Calculated properties

monoclinic Al2Ga2TeSe2S (space group No. 6) / HSE06+D3(BJ) / volume 24.5 Å3/atom
orthorhombic Ti4ZnN2 (space group No. 63) / r²SCAN / abs. cross section per particle volume (small sphere in water, 400–700 nm) 15 μm²/μm³ / abs. cross section per particle volume (small sphere in water, 700–1350 nm) 5.3 μm²/μm³
trigonal NiTcI6 (space group No. 162) / r2SCAN+U+rVV10 shifted to the HSE06 gap / refractive index at 589 nm (E ⊥ c) 3.56 / refractive index at 589 nm for light polarized along c 4.56
monoclinic TiTa2C2 (space group No. 15) / r²SCAN / second-order elastic constant C46 53.3 GPa
CsCdAsSe3 (space group P21/c), interstitial H, in the growth that favours it most / r2SCAN+rVV10 with HSE06 band edges (remark: further charges may be stable) / formation energy in the +1 charge state with the Fermi level at the valence band maximum 0.17 eV / formation energy in the 0 charge state with the Fermi level at the valence band maximum 1.75 eV / formation energy in the -1 charge state with the Fermi level at the valence band maximum 3.21 eV
tetragonal BaAgIn2Ge (space group No. 107) / r²SCAN / mean Ba Bader volume 27.8 Å^3 / mean Ag Bader volume 24.9 Å^3 / mean In Bader volume 25.5 Å^3 / mean Ge Bader volume 27.8 Å^3
monoclinic ordered Sn0.5Ge0.5Te (space group No. 6) / r2SCAN+rVV10 / second-order elastic constant C46 6.4 GPa
Ca2ZnSb2 (space group Cmc21) / r2SCAN and r2SCAN+rVV10 / maximum polar LO phonon wavenumber 246 cm^-1